First-principles data

| Crystal | Symmetry | System | Functional | Remark | Result | lab value |
|---|---|---|---|---|---|---|
| tetragonal Sc4FeCo3 | I4/mmm, No. 139 | - | PET-OMat-S (machine-learned potential) | - | C44 45.15 GPa; ν_VRH 0.300; vL (polycrystal) 5.648 km s⁻¹; polycrystalline shear wave velocity 3.021 km s⁻¹; Debye temperature from elastic constants 406.0 K | - |
| cubic Fe7Ru | Fm-3m, No. 225 | - | PBEsol | - | C44 233.1 GPa; maximum site-projected spin moment 1.815 μB; ν_VRH 0.301 | - |
| Cd7HgS8 | P3m1 | - | PET-MAD-S 1.6 (machine-learned potential) | - | C44 12.02 GPa; ν_VRH 0.388; vL (polycrystal) 3.967 km s⁻¹; polycrystalline shear wave velocity 1.695 km s⁻¹; Debye temperature from elastic constants 193.8 K | - |
| hexagonal VNi7 | P-6m2, No. 187 | cell parameters taken from HfNi7 | PBEsol | - | C44 53.33 GPa; maximum site-projected spin moment 0.234 μB; ν_VRH 0.309; vL (polycrystal) 5.442 km s⁻¹; polycrystalline shear wave velocity 2.863 km s⁻¹; Debye temperature from elastic constants 422.8 K | - |
| body-centered cubic Na | - | - | HSEsol | - | C44 6.4 GPa; C66 6.4 GPa | C44 4.2 GPa (cubic, single crystal, 298 K, adiabatic) |
| tetragonal Ag4Mg5Al | P4/mmm, No. 123 | - | MACE-MPA-0 (machine-learned potential) | - | C44 41.50 GPa; ν_VRH 0.348; vL (polycrystal) 3.917 km s⁻¹; polycrystalline shear wave velocity 1.892 km s⁻¹; Debye temperature from elastic constants 238.6 K | - |
| tetragonal CaNbIr2Al | I-4m2, No. 119 | - | SevenNet-0 (machine-learned potential) | - | C44 42.72 GPa; ν_VRH 0.379; vL (polycrystal) 4.373 km s⁻¹; polycrystalline shear wave velocity 1.930 km s⁻¹; Debye temperature from elastic constants 240.5 K | - |
| hexagonal ZrNbTiN3 | P6322, No. 182 | - | MACE-MPA-0 (machine-learned potential) | - | C44 92.88 GPa; ν_VRH 0.320; vL (polycrystal) 8.107 km s⁻¹; polycrystalline shear wave velocity 4.168 km s⁻¹; Debye temperature from elastic constants 621.9 K | - |
| trigonal Ca2CdI6 | P-31m, No. 162 | - | rVV10 | - | C44 6.24 GPa; ν_VRH 0.294 | - |
| rhombohedral PbSi8C | R3m, No. 160 | - | PET-OMat-S (machine-learned potential) | - | C44 30.12 GPa; ν_VRH 0.332; vL (polycrystal) 5.564 km s⁻¹; polycrystalline shear wave velocity 2.791 km s⁻¹; Debye temperature from elastic constants 343.9 K | - |
| Pt5Al | P4/mmm | - | PET-OMat-S (machine-learned potential) | - | C44 78.89 GPa; ν_VRH 0.365; vL (polycrystal) 4.113 km s⁻¹; polycrystalline shear wave velocity 1.895 km s⁻¹; Debye temperature from elastic constants 256.4 K | - |
| trigonal CaSn2S3 | P-3m1, No. 164 | - | PET-MAD-S 1.6 (machine-learned potential) | - | C44 45.02 GPa; highest phonon frequency at q = 0 for the cell used in the calculation 268.3 cm⁻¹; ν_VRH 0.272; vL (polycrystal) 4.894 km s⁻¹; polycrystalline shear wave velocity 2.739 km s⁻¹; Debye temperature from elastic constants 312.6 K | - |
| hexagonal Mg4IrCuSn2 | P-6m2, No. 187 | - | PET-OMAD-S (machine-learned potential) | - | C44 29.63 GPa; ν_VRH 0.331; vL (polycrystal) 4.230 km s⁻¹; polycrystalline shear wave velocity 2.126 km s⁻¹; Debye temperature from elastic constants 265.8 K | - |
| rhombohedral SrGeTe2 | R-3m, No. 166 | - | PET-MAD-S 1.6 (machine-learned potential) | - | C44 38.04 GPa; ν_VRH 0.246; vL (polycrystal) 3.804 km s⁻¹; polycrystalline shear wave velocity 2.208 km s⁻¹; Debye temperature from elastic constants 229.0 K | - |
| tetragonal ScPt5Ga2 | I4/mmm, No. 139 | - | PET-OMAD-S (machine-learned potential) | - | C44 83.12 GPa; ν_VRH 0.346; vL (polycrystal) 4.195 km s⁻¹; polycrystalline shear wave velocity 2.035 km s⁻¹; Debye temperature from elastic constants 276.1 K | - |
| tetragonal VCu | P4/mmm, No. 123 | - | r2SCAN | - | C44 117.4 GPa | - |
| tetragonal NaGaTe2 | I4/mcm, No. 140 | - | PBEsol | - | C44 11.29 GPa; ν_VRH 0.322 | - |
| hexagonal Zr4AuSnC2 | P-6m2, No. 187 | - | PBEsol | - | C44 52.39 GPa; ν_VRH 0.302; vL (polycrystal) 5.294 km s⁻¹; polycrystalline shear wave velocity 2.821 km s⁻¹; Debye temperature from elastic constants 364.5 K | - |
| CaNi2AlIn | I-4m2 | - | MACE-MPA-0 (machine-learned potential) | - | C44 28.06 GPa; ν_VRH 0.338; vL (polycrystal) 4.383 km s⁻¹; polycrystalline shear wave velocity 2.171 km s⁻¹; Debye temperature from elastic constants 273.5 K | - |
| hexagonal Ta4Nb3 | P6/mmm, No. 191 | - | PET-OMAD-S (machine-learned potential) | - | C44 31.77 GPa; highest phonon frequency at q = 0 for the cell used in the calculation 291.8 cm⁻¹; ν_VRH 0.382; vL (polycrystal) 4.182 km s⁻¹; polycrystalline shear wave velocity 1.827 km s⁻¹; Debye temperature from elastic constants 234.3 K | - |
| trigonal P2Se3 | P-3m1, No. 164 | cell parameters taken from As2Se3 | PBEsol+D3(BJ) | - | C44 6.65 GPa; ν_VRH 0.226 | - |
| Y3ScO6 | R-3 | - | MACE-MPA-0 (machine-learned potential) | - | C44 63.72 GPa; ν_VRH 0.303; vL (polycrystal) 6.933 km s⁻¹; polycrystalline shear wave velocity 3.684 km s⁻¹; Debye temperature from elastic constants 502.6 K | - |
| tetragonal Sc2PtGa | P4/mmm, No. 123 | cell parameters taken from Sc2CoGa | PBEsol | doubtful: differences from other cells or methods may come from unequal k-meshes, smearings or other settings | C44 86.68 GPa | - |
| Ag3Ir2Co5 | P3m1 | - | PET-OMat-S (machine-learned potential) | - | C44 35.05 GPa; ν_VRH 0.343; vL (polycrystal) 4.520 km s⁻¹; polycrystalline shear wave velocity 2.208 km s⁻¹; Debye temperature from elastic constants 308.1 K | - |